Simulation summary

rVV10 run on β-HfNBr finished: unit-cell volume (hexagonal axes, 18 atoms) = 338.6 Å³, volume per atom = 18.81 Å³